DFT results

Q: What does PBEsol give for cubic intermetallic RhNi7 (Fm-3m) (-2.4% biaxial strain in the (001) plane, other dimensions held)?
A: The mean distance to the nearest neighbour is 2.428 Å, the shortest distance from Rh to its first shell of neighbours is 2.428 Å and the longest distance from Rh to its first shell of neighbours is 2.458 Å.

Task: estimate the r²SCAN result for trigonal AlAs2Ga2N (P-3m1) (on the lattice of In2AlNAs2).
Answer: mean distance to the nearest neighbour 2.522 Å and mean distance from the Ga site to its 3 nearest neighbours 2.396 Å

Task: estimate the PBEsol result for tetragonal YMn2Si2 (yttrium manganese silicide) (I4/mmm) (on the lattice of ScMn2Si2).
Answer: mean distance to the nearest neighbour 2.414 Å and mean distance from the Y site to its 16 nearest neighbours 3.024 Å

Task: estimate the PBEsol result for Lu2NBi (P4/nmm) (on the lattice of La2NBi).
Answer: mean distance to the nearest neighbour 2.524 Å and mean distance from the Lu site to its first shell of neighbours 2.394 Å

Q: What does r²SCAN+rVV10 give for monoclinic Sr2CdI6 (strontium cadmium iodide) (C2/m) (on the lattice of Sr2MgI6)?
A: The mean distance to the nearest neighbour is 3.123 Å and the mean distance from the Cd site to its 6 nearest neighbours is 3.044 Å.

Task: estimate the r²SCAN result for a tetragonal intermetallic CaSc4Ga5(110) slab (P4/mmm) (9.5 Å film).
Answer: mean distance to the nearest neighbour 2.885 Å, distance between the film's outermost nuclei 8.029 Å and shortest distance between two atoms 2.812 Å

Q: What does r²SCAN give for Pb5Ge6C (P3m1) (on the lattice of Sn5Ge6C)?
A: The mean distance to the nearest neighbour is 2.456 Å and the mean distance from the Pb site to its 4 nearest neighbours is 2.743 Å.

Task: estimate the r²SCAN result for a tetragonal intermetallic Ag2Sn(100) slab (I4/mmm) (5.5 Å film).
Answer: mean distance to the nearest neighbour 2.836 Å, distance between the film's outermost nuclei 3.572 Å and shortest distance between two atoms 2.795 Å

Task: estimate the r²SCAN result for an orthorhombic intermetallic Ti2NbSn(001) slab (Cmcm) (9.4 Å film).
Answer: mean distance to the nearest neighbour 2.755 Å, distance between the film's outermost nuclei 7.652 Å and shortest distance between two atoms 2.705 Å

Q: What does r²SCAN give for a (101) slab of tetragonal KRh2As2 (potassium rhodium arsenide) (I4/mmm) (11.4 Å film)?
A: The mean distance to the nearest neighbour is 2.591 Å, the distance between the film's outermost nuclei is 10.57 Å and the shortest distance between two atoms is 2.344 Å.

Task: estimate the PBEsol result for cubic AlTe (aluminum telluride) (Fm-3m) (on the lattice of InTe).
Answer: mean distance to the nearest neighbour 3.070 Å and mean distance from the Al site to its 6 nearest neighbours 3.070 Å

Task: estimate the HSE06 result for the (010) surface of SrAu2SiSe4 (I222) (19.3 Å film).
Answer: mean distance to the nearest neighbour 2.437 Å, distance between the film's outermost nuclei 18.53 Å and shortest distance between two atoms 2.291 Å

Task: estimate the r²SCAN result for a tetragonal intermetallic LaNb2Al4(100) slab (I4/mmm) (7.0 Å film).
Answer: mean distance to the nearest neighbour 2.744 Å, distance between the film's outermost nuclei 6.029 Å and shortest distance between two atoms 2.648 Å

Task: estimate the rVV10 result for a two-dimensional structure of monoclinic PtTe2 (platinum telluride) (C2/m) (1 layer).
Answer: mean distance to the nearest neighbour 2.736 Å, height between the outermost atoms 2.872 Å and lattice constant a 4.034 Å

Q: What does r²SCAN give for W2Si (P-31m) (+2% biaxial strain in the (0001) plane, other dimensions held)?
A: The mean distance to the nearest neighbour is 2.448 Å, the shortest distance from W to its first shell of neighbours is 2.418 Å and the longest distance from W to its first shell of neighbours is 2.516 Å.

Task: estimate the r²SCAN result for a (100) slab of tetragonal CaRuNiSi2 (calcium ruthenium nickel silicide) (I-4m2) (5.9 Å film).
Answer: mean distance to the nearest neighbour 2.448 Å, distance between the film's outermost nuclei 4.156 Å and shortest distance between two atoms 2.254 Å

Task: estimate the PBEsol result for a slab model of the (110) surface of intermetallic Sc5NiAg4 (about 9 Å thick (on the ordered crystal's own axes), with Au for the outermost Ag).
Answer: mean distance to the nearest neighbour 2.723 Å, height between the outermost atoms 7.269 Å and distance from a replaced site to the nearest atom of the rest of the film 2.723 Å

Task: estimate the r²SCAN result for the (11-20) surface of MgScS2 (R-3m) (3.6 Å film).
Answer: mean distance to the nearest neighbour 2.423 Å, distance between the film's outermost nuclei 2.096 Å and shortest distance between two atoms 2.414 Å

Task: estimate the r²SCAN result for hexagonal intermetallic CdCu (P-6m2) (on the lattice of AuCu).
Answer: mean distance to the nearest neighbour 2.693 Å and mean distance from the Cd site to its 12 nearest neighbours 2.765 Å

Q: What does r²SCAN give for tetragonal intermetallic Y2PdMn3Sn4 (P-4m2)?
A: The mean distance to the nearest neighbour is 2.789 Å, the lattice constant a is 4.359 Å, the lattice constant c is 11.81 Å and the mean distance from the Sn site to its first shell of neighbours is 2.720 Å.

Q: What does r²SCAN give for a (111) slab of cubic Y6Al2N (yttrium aluminum nitride) (Fm-3m) (11.0 Å film)?
A: The mean distance to the nearest neighbour is 2.573 Å, the distance between the film's outermost nuclei is 8.464 Å and the shortest distance between two atoms is 2.333 Å.

Task: estimate the r²SCAN result for hexagonal HInS (P-6m2) (on the lattice of LaSH).
Answer: mean distance to the nearest neighbour 2.560 Å and mean distance from the In site to its 3 nearest neighbours 2.316 Å